First-principles data

tetragonal Na3TaS4 (I-42m, No. 121)
functional: r2SCAN+rVV10
calculated lowest direct bandgap: 3.37 eV

K4LiAl5Te10 (I-4)
functional: HSEsol
calculated lowest direct bandgap: 2.93 eV
bandgap calculated with spin–orbit coupling (SOC): 2.77 eV
calculated density: 3.83 g cm⁻³
energy above the convex hull of competing phases: 53 meV/atom

orthorhombic Cs2CdZrSe4 (Fddd, No. 70)
functional: HSE06 hybrid DFT
calculated lowest direct bandgap: 3.32 eV

tetragonal RbK2BN2 (I4/mmm, No. 139)
functional: r2SCAN meta-GGA
calculated lowest direct bandgap: 1.94 eV

monoclinic KCuCl2 (C2/m, No. 12)
functional: HSE06 hybrid DFT
calculated lowest direct bandgap: 4.62 eV

orthorhombic K2PdSb2 (Cmcm, No. 63)
functional: HSE06 hybrid DFT
calculated lowest direct bandgap: 1.44 eV

TlCl (Pm-3m)
functional: HSE06+D3
calculated lowest direct bandgap: 2.73 eV
calculated density: 7.29 g cm⁻³
experimental value: smallest direct gap 3.42 eV, density 7004 kg/m³ (303 K)

trigonal ordered Cd0.5Zn0.5O2H2 (P-3m1, No. 164)
functional: r2SCAN+rVV10
calculated lowest direct bandgap: 2.65 eV

Fe(OH)3 (R3c)
functional: r2SCAN+U+rVV10
calculated lowest direct bandgap: 3.08 eV

Li2SiTeO6 (P-31c)
functional: r2SCAN+rVV10
calculated lowest direct bandgap: 4.79 eV

rhombohedral Ba2PCl (R-3m, No. 166)
functional: HSE06 hybrid DFT
calculated lowest direct bandgap: 1.83 eV

orthorhombic KCa2ScO4 (Cmmm, No. 65)
functional: HSE06 hybrid DFT
calculated lowest direct bandgap: 5.18 eV